Compound  Space group  Case  Method  Remark  Static relative permittivity  observed
LiSrP  Pnma, No. 62  -  r2SCAN+rVV10  -  17  -
MgTiO3  P4mm  -  DFT (PBE)  -  12  MgTiO3 (R-3): static permittivity = 17 (ceramic, at 5 GHz)
AuScS$_2$  R-3m, No. 166  -  r2SCAN+rVV10  -  12  -
HgSO4  Pmn21  -  r2SCAN+D4  -  12  -
TiSiC$_2$  P3m1, No. 156  -  DFT (PBE)  -  19  -
AlF3  Pm-3m  +3% uniaxial strain along [001]  DFT (PBE)  -  5  unstrained AlF3 (R-3c): static permittivity = 6
Ca$_2$BN$_2$(N$_3$)  C2/m, No. 12  -  DFT (r2SCAN)  -  7  -
ScAl$_3$O$_6$  P-3m1, No. 164  -2% biaxial strain parallel to (0001)  DFT (PBEsol)  -  14  -
Nb$_4$Fe$_4$SbAs$_3$  P-43m, No. 215  -  DFT (PBEsol)  doubtful  42  -
K3Be2F7  P21/c  -  r2SCAN+rVV10  -  4  -
PbHfF6  Cmme  -  DFT (r2SCAN)  -  17  -
CdZnS2  R3m  -  DFT (PBE)  doubtful  10  -